Simulation summary

## Mg₀.₃₇₅Zn₀.₆₂₅TiO₃ (R3̄), disordered solid solution
HSE06 results
bandgap calculated with spin–orbit coupling (SOC): 4.87 eV
calculated minimum direct energy gap: 4.93 eV
calculated bowing constant of the band gap: 0.49 eV

## Sn₄AlPd₃Sr₂ (P4̄m2)
r²SCAN results
bandgap calculated with spin–orbit coupling (SOC): 0.00 eV

## BAs₀.₂₄₆P₀.₇₅₄ (F4̄3m), disordered solid solution
HSE06 results
bandgap calculated with spin–orbit coupling (SOC): 1.88 eV
calculated bowing constant of the band gap: 0.11 eV

## BiSc₆As₂P₃ (C2/m)
HSE06 results
bandgap calculated with spin–orbit coupling (SOC): 0.00 eV